[r2SCAN shifted to the HSE06 gap] LiGdPdSn [F-43m]: refractive index at long wavelengths = 4.49, electronic permittivity = 20.2, refractive index at 589 nm = 3.97, onset of direct absorption at 1 per μm = 1.07 eV, calculated onset above band gap = 0.62 eV, onset of direct absorption at 10 per μm = 1.10 eV
[r2SCAN+rVV10] Zn4TeSe3 [R3m]: shear modulus = 28.4 GPa, Young's modulus = 74.0 GPa, Poisson ratio = 0.30, density = 5.46 g/cm³, hydrostatic bulk modulus = 62.9 GPa, universal anisotropy index = 0.81
[DFT-r2SCAN] SrCo4As12 [Im-3]: calculated band gap = 0.00 eV
[DFT-r2SCAN] AgCuZrSe3 [P2_1/m]: mean electron effective mass = 0.73 electron masses
[DFT-PBEsol] Mg2Sc2MoWO8 [C2/m], at 15 GPa (remark: not the ground state): lowest optical phonon at the zone centre (negative if imaginary) = -393.3 cm⁻¹
[r2SCAN+rVV10 with HSE06 band edges] 2H-molybdenum disulfide [P6_3/mmc], nickel substituting for molybdenum: unpaired electrons (charge +1) = 1, unpaired electrons (charge 0) = 0.00, unpaired electrons (charge -1) = 1, unpaired electrons (charge -2) = 0.00
[r2SCAN+rVV10] bcc Li (110)/cubic YPd3 (110) interface, lattice match 3: work of separation = 2.57 J/m², shortest distance across = 2.40 Å, contact potential = -1.20 eV
[DFT-r2SCAN] NiIrCuGa [Pmmm]: volume = 12.5 Å³ per atom
[DFT-r2SCAN] AgInSbS4 [Imma], (103) surface, ending in half a plane of Sb over 3 S: surface energy = 0.31 J/m²
[DFT-HSE06] Mg3Zr [P4/mmm] (remark: doubtful: it includes the strain energy of another functional's geometry): formation energy = 0.01 eV per atom
[DFT-r2SCAN] amorphous W79B21 (remark: a learned potential made the glass): Kubo-Greenwood resistivity at 300 K = 158 μΩ cm
[DFT-r2SCAN] Pd8BiTe2 [C2/m]: interband ε2 (0.5 eV) = 76, interband ε2 (0.75 eV) = 63, interband ε2 (1 eV) = 48, interband ε2 (1.25 eV) = 36, interband ε2 (1.5 eV) = 28, interband ε2 (2 eV) = 18
[DFT-HSE06] NH4Fe(HCO2)Cl2 [C2/c]: sizes of the largest moments within atomic spheres (Fe) = 3.44 μB
[DFT-HSE06] BaZnCl4 [Pbcn]: electronic permittivity = 2.86, refractive index = 1.69, birefringence = 0.017, reflectance below the gap = 0.066, electronic polarisability = 15.3 Å³ per formula unit
[r2SCAN + SOC] KNaSe [Pnma], electrons: Seebeck coefficient at 600 K (doping 1e+18 per cm³) = -414 μV/K, Seebeck coefficient at 600 K (doping 1e+19 per cm³) = -223 μV/K, Seebeck coefficient at 600 K (doping 1e+20 per cm³) = -76 μV/K
[DFT-r2SCAN] Mg3Ni2Pd [P4/mmm]: bulk modulus = 99 GPa